First-principles data

Q: What does HSE06 with spin–orbit coupling give for Ba2MgBiSb (Cmc21)?
A: The Seebeck coefficient S (undoped, DOS scattering, 600 K) is -192 uV/K and the Seebeck coefficient S (undoped, DOS scattering, 900 K) is -184 uV/K.

Task: estimate the HSE06 with spin–orbit coupling result for Sr5As2P6 (C2/m).
Answer: Seebeck coefficient S (undoped, DOS scattering, 900 K) -653 uV/K

Q: What does r2SCAN with spin–orbit coupling give for Cd3ZnO4 (P-43m) (remark: The undoped crystal's own electrons and holes change the coefficient by 10 μV/K or more up to 10¹⁹ per cm³ at 300 K, up to 10²⁰ at 600 K and up to 10²⁰ at 900 K, and the second set's often at heavier doping and lower temperature too. Those values, of which some even have their sign reversed, hang on the gap, and on giving electrons and holes the same relaxation time. r2SCAN usually makes a gap too narrow. HSE06 gives these bands a gap of 1.21 eV)?
A: The Seebeck coefficient S (undoped, DOS scattering, 300 K) is -196 uV/K, the Seebeck coefficient S (undoped, DOS scattering, 600 K) is -85 uV/K and the Seebeck coefficient S (undoped, DOS scattering, 900 K) is -61 uV/K.

Task: estimate the r2SCAN with spin–orbit coupling result for Cu2ZnSiTe3S (Cm) (remark: The undoped crystal's own electrons and holes change the coefficient by 10 μV/K or more up to 10¹⁸ per cm³ at 600 K and up to 10¹⁹ at 900 K, and the second set's often at heavier doping and lower temperature too. Those values, of which some even have their sign reversed, hang on the gap, and on giving electrons and holes the same relaxation time. r2SCAN usually makes a gap too narrow. HSE06 gives these bands a gap of 1.02 eV).
Answer: Seebeck coefficient S (undoped, DOS scattering, 300 K) -470 uV/K, Seebeck coefficient S (undoped, DOS scattering, 600 K) -339 uV/K and Seebeck coefficient S (undoped, DOS scattering, 900 K) -263 uV/K

Task: estimate the r2SCAN with spin–orbit coupling result for scandium(III) telluride (P21/m) (remark: The undoped crystal's own electrons and holes change the coefficient by 10 μV/K or more up to 10¹⁸ per cm³ at 300 K, up to 10¹⁹ at 600 K and up to 10²⁰ at 900 K, and the second set's often at heavier doping and lower temperature too. Those values hang on the gap, and on giving electrons and holes the same relaxation time. r2SCAN usually makes a gap too narrow. HSE06 gives these bands a gap of 0.56 eV).
Answer: Seebeck coefficient S (undoped, DOS scattering, 300 K) 343 uV/K, Seebeck coefficient S (undoped, DOS scattering, 600 K) 196 uV/K and Seebeck coefficient S (undoped, DOS scattering, 900 K) 155 uV/K

Task: estimate the HSE06 with spin–orbit coupling result for CaAg2GeSe4 (I222).
Answer: Seebeck coefficient S (undoped, DOS scattering, 300 K) -546 uV/K, Seebeck coefficient S (undoped, DOS scattering, 600 K) -164 uV/K and Seebeck coefficient S (undoped, DOS scattering, 900 K) -29 uV/K

Task: estimate the HSE06 with spin–orbit coupling result for BiScSe3 (P21/m).
Answer: Seebeck coefficient S (undoped, DOS scattering, 600 K) -84 uV/K

Q: What does r2SCAN with spin–orbit coupling give for Ba3ThSe7 (Imm2) (remark: The undoped crystal's own electrons and holes change the coefficient by 10 μV/K or more up to 10¹⁹ per cm³ at 900 K, and the second set's often at heavier doping and lower temperature too. Those values hang on the gap, and on giving electrons and holes the same relaxation time. r2SCAN usually makes a gap too narrow. HSE06 gives these bands a gap of 1.72 eV)?
A: The Seebeck coefficient S (undoped, DOS scattering, 600 K) is -977 uV/K and the Seebeck coefficient S (undoped, DOS scattering, 900 K) is -720 uV/K.